r2SCANh predicts that As32 Be16 Ge15 V1 (space group P-4, No. 81) has a unit cell volume of 1266 Å³ and a number of atoms in the cell of 64.